Computed values

crystal; symmetry; case; theory; remark; result; measured
Nb8Al; Fmmm; -; DFT-r2SCAN; metallic, and in good metals electrons carry most of the heat; "Pugh's ratio B/G 3.48; longitudinal sound velocity 5.43 km/s; shear sound velocity 2.47 km/s; Debye velocity 2.79 km/s; Debye temp. 318 K; minimum lattice thermal conductivity 0.85 W/(m K)"; -
C16H12Cu2HgI4N2S; C2/c; -; r²SCAN+rVV10; -; "electron DOS effective mass 0.64 m0; effective conduction band density of states (300 K) 1.3e+19 cm^-3; CB1–CB2 separation 0.17 eV; hole mass 21 m0; m*_DOS,h 11 m0; VB effective density of states at 300 K 9.4e+20 cm^-3"; -
CO2; C2; -2% biaxial strain in the (001) plane; DFT-r2SCAN; -; "lowest optical-branch frequency at the BZ center (negative for an imaginary mode) 158.0 cm⁻¹; mean high-frequency relative permittivity 2.702; isotropically averaged refractive index n(λ → ∞) 1.644"; unstrained CO2 (solid, Pa-3): refractive index = 1.41 (at 589 nm)
melt-quenched amorphous SiAlZrON (20.3 at.% Si, 15.5 at.% Al, 4 at.% Zr, 36.7 at.% O and 23.5 at.% N); -; -; r²SCAN+rVV10; a learned potential made the glass; volumetric mass density 3.22 g/cm³; -
Ca4AlGe3; Pmm2; -; DFT-r2SCAN; -; "ε′(633 nm) 7.4; Im(ε) at 633 nm 12"; -
Sr8CrRh3O16; I-42m; -; DFT-r2SCAN; -; "electric field gradient Vzz at Cr -1.17 ×10²¹ V/m²; chromium electric field gradient (EFG) asymmetry parameter 0.00; size of the Cr NMR quadrupolar coupling CQ 4.23 MHz; max. NQR freq. (Cr) 2.12 MHz"; -
PtGeS3; C2/m; T/K = 600; r²SCAN+rVV10; -; "lattice thermal conductivity 8.6 W/(m K); lattice thermal conductivity κl in the absence of isotopic disorder 8.8 W/(m K); lattice thermal conductivity κL for 100 nm grains 6.0 W/(m K); thermal diffusivity due to phonons 4.7 mm²/s; CV per unit volume 1.85 MJ/(m³ K); heat-capacity-weighted relative anharmonic linewidth (% of phonon frequency) 1.5"; -
MoO3; P63/m; F on O's site, site 6h at 0.01 0.28 0.25; r²SCAN with HSE06 band edges; further charges may be stable; "no-phonon line energy for hole trapping by the defect in charge state 0 2.48 eV; Franck-Condon shift dFC for capture of a hole by a center of charge 0 0.75 eV; average phonon energy ⟨ħω⟩ for hole trapping at a defect of charge 0 85 meV; Huang–Rhys factor (lower bound) for hole capture in the 0 charge state 8.9; classical nonradiative hole-trapping barrier (defect charge 0 before capture) 0.99 eV; peak photon energy emitted if hole capture by the 0 charge state is radiative 1.73 eV"; -